{"compound": "CaCl8Li2Mn", "space_group": "P-1, No. 2", "method": "r2SCAN+U+rVV10", "local magnetic moment on Mn [μ_B]": 3.16}
{"compound": "Cl6Fr2V", "space_group": "I4/mmm, No. 139", "method": "r2SCAN+U+rVV10", "local magnetic moment on V [μ_B]": 0.97}
{"compound": "Zr6Co5Ni", "space_group": "Immm", "method": "DFT (r2SCAN)", "local magnetic moment on Ni [μ_B]": -0.57}
{"compound": "C26H26Br2CuN6O2S2", "space_group": "P-1, No. 2", "method": "r2SCAN+rVV10", "local magnetic moment on Cu [μ_B]": 0.68, "local magnetic moment on O [μ_B]": 0.05}